DFT results

Q: What does TASK give for C2H8N4O3 in P21/c (at 1 GPa) (remark: doubtful)?
A: The harmonic average of the effective mass of holes over crystal directions is 4.035 mₑ.

Q: What does r²SCAN give for beta-NaFeO2-type lithium thioindate?
A: The RMS atomic displacement (Li, a axis, 298 K) is 0.145 Å, the rms displacement of Li along the b axis at 298 K is 0.143 Å, the root-mean-square displacement of lithium along the c axis at 298 K is 0.148 Å, the RMS atomic displacement (In, a axis, 298 K) is 0.111 Å, the rms displacement of In along the b axis at 298 K is 0.115 Å and the root-mean-square displacement of indium along the c axis at 298 K is 0.114 Å.

Task: estimate the r2SCAN+rVV10 result for In$_{4}$Br$_{7}$ in #166.
Answer: effective mass of electrons in the (001) plane 0.41 mₑ and effective electron mass in the c direction 2.9 mₑ

Task: estimate the r²SCAN result for CaIr$_{4}$Zn$_{8}$ in #139.
Answer: ΔE$_{f}$ -0.36 eV/atom

Task: estimate the r²SCAN result for V$_{\mathrm{P}}^{×}$ in TlCuPO$_{4}$ in #15 (in the phosphorus-rich limit).
Answer: formation energy E$_{f}$ 11.08 eV

Q: What does SevenNet-0 (machine-learned potential) give for PdAuAgIn in #119 (ε$_{biax}$ = -1.2% in the (100) plane) (remark: without LO-TO splitting)?
A: The maximum zone-center phonon frequency (no LO-TO splitting) is 137 1/cm.

Q: What does r2SCAN+rVV10 give for BiScSe$_{3}$ in #160?
A: The effective mass of electrons in the (001) plane is 0.78 mₑ and the effective electron mass in the c direction is 0.96 mₑ.

Task: estimate the r²SCAN result for the (11-3) surface plane of erbium palladium germanide ErPd3Ge2 in C2/m.
Answer: WF 4.43 eV

Task: estimate the HSE result for In$_{\mathrm{Ga}}$–Cd$_{\mathrm{Ga}}$ in gallium nitride.
Answer: complex binding energy (E$_{F}$ at the VBM, energy cost of separating the pair) 0.02 eV, complex binding energy (E$_{F}$ at midgap, energy cost of separating the pair) -0.06 eV, complex binding energy (E$_{F}$ at the CBM, energy cost of separating the pair) -0.06 eV and complex binding energy (neutral pair from neutral constituents, energy cost of separating the pair) -0.01 eV

Q: What does r2SCAN+rVV10 give for C$_{4}$H$_{8}$N$_{10}$O$_{6}$ in #2?
A: The avg. Bader charge (C) is 0.79 e, the avg. Bader charge (H) is 0.50 e, the avg. Bader charge (O) is -0.50 e and the avg. Bader charge (N) is -0.42 e.

Task: estimate the r²SCAN result for Ac$_{3}$NpP$_{2}$N$_{8}$ in #164.
Answer: Np spin moment magnitude (with SOC) 1.76 Bohr magnetons

Q: What does HSE12s give for LiMoOsAl in #216?
A: The lowest zone-center optical phonon frequency (negative if imaginary) is 177.7 1/cm.

Q: What does r2SCAN+rVV10 give for La$_{3}$FeBi in #221?
A: The first-neighbor distance r(La–Fe) is 2.62 Å and the first-neighbor distance r(La–Bi) is 3.70 Å.

Task: estimate the r²SCAN result for HfTi3P in Pnma.
Answer: V$_{zz}$(Hf) -4.84 ×10²¹ V/m², Hf quadrupolar asymmetry parameter η$_{Q}$ 0.87, magnitude of the Hf quadrupole coupling constant 394 MHz, highest zero-field quadrupole resonance frequency of the Hf nuclei 77.6 MHz, V$_{zz}$(P) 0.78 ×10²¹ V/m² and P quadrupolar asymmetry parameter η$_{Q}$ 0.84

Task: estimate the r²SCAN result for ScIn$_{3}$N$_{4}$ in #215.
Answer: atomic volume 15.3 Å^3/atom

Task: estimate the r2SCAN+U result for HgCoPuO$_{6}$ in #163.
Answer: separation of the two highest valence bands in the VBM spin channel 0.00 eV

Task: estimate the r²SCAN result for Ti$_{2}$Pd$_{8}$Zn in #12.
Answer: ε$_{2}$^inter(0.5 eV) 85, ε$_{2}$^inter(0.75 eV) 56, ε$_{2}$^inter(1 eV) 42, ε$_{2}$^inter(1.25 eV) 36, ε$_{2}$^inter(1.5 eV) 32 and ε$_{2}$^inter(2 eV) 28

Task: estimate the GGA-PBEsol result for KTlCdSiS$_{4}$ in #23.
Answer: atomic volume 23.5 Å^3/atom

Q: What does HSE give for RuRh$_{2}$Al$_{3}$ in #164?
A: The calculated band gap E$_{g}$ is 0.00 eV.

Task: estimate the r²SCAN result for Sr2Pt3Zn6 in P-62m.
Answer: unscreened Drude plasma energy 5.07 eV, minimum principal-axis bare plasma energy ħω_p,min 4.85 eV, energy of the lowest plasmon mode 6.79 eV, localized surface plasmon resonance quality factor −ε$_{1}$/ε$_{2}$ at 633 nm 0.76, solar absorptance α$_{s}$ (opaque) 32 % and daylight transmittance of a 10 nm film 29 %

Q: What does r²SCAN give for La$_{3}$Zn$_{2}$In$_{3}$ in #63?
A: The shear elastic modulus is 35.2 GPa, the Young modulus is 86.9 GPa, the Poisson's ratio σ is 0.23, the ρ$_{calc}$ is 6.82 g/cm³, the bulk modulus under hydrostatic loading is 54.1 GPa and the universal anisotropic index is 0.21.

Task: estimate the vdW-DF-cx result for Ir$_{2}$InPb in #123.
Answer: Debye temperature (elastic) 218.2 K

Task: estimate the r²SCAN result for La$_{2}$CuIrO$_{6}$ in #14.
Answer: Cu spin moment magnitude (with SOC) 0.58 Bohr magnetons

Task: estimate the MS0 result for V$_{\mathrm{Al}}^{×}$ in TiNbAl$_{2}$ in #123 (relative to the pure elements, supercell of 32 atoms) (remark: doubtful: it includes the strain energy of another functional's geometry).
Answer: formation energy E$_{f}$ 2.91 eV

Q: What does HSE give for potassium hexabromoiridate(IV) in #12?
A: The calculated minimum direct band gap is 0.94 eV.

Task: estimate the HISS result for Ba2MgCdAu4Zn4 in C2/m.
Answer: DOS near E$_{F}$ (about ±0.4 eV) 0.370 states/eV per atom

Task: estimate the r²SCAN result for NaCl-type thorium mononitride.
Answer: average Bader volume of Th 20.4 Å³ and average Bader volume of N 14.2 Å³

Task: estimate the r²SCAN result for Pt$_{3}$Sb in #139.
Answer: DOS at E$_{F}$ with SOC 0.18 per eV per atom

Task: estimate the r2SCAN+rVV10 result for Zr$_{3}$Br$_{4}$Cl$_{2}$ in #156.
Answer: calculated band gap E$_{g}$ 0.72 eV

Q: What does r2SCAN+rVV10 give for Li$_{2}$AgVS$_{4}$ in #111?
A: The ΔE$_{f}$ is -0.97 eV/atom.

Task: estimate the r2SCAN with HSE06 band edges result for the interface between Sc$_{3}$Si$_{5}$ and Si (111), with Pt segregation (remark: this method failed its lab check).
Answer: φ$_{Bn}$ 0.23 eV and φ$_{Bp}$ 0.89 eV

Q: What does r²SCAN give for the 99Ru Mössbauer parameters of La-Co-Ru-Pt compound La8CoRuPt2 in P2/m?
A: The Ru Mössbauer isomer shift with respect to ruthenium metal is 0.40 mm/s, the Ru quadrupole coupling constant is 0.59 mm/s, the V$_{zz}$(Ru) is 7.66 ×10²¹ V/m² and the Ru quadrupolar asymmetry parameter η$_{Q}$ is 0.49.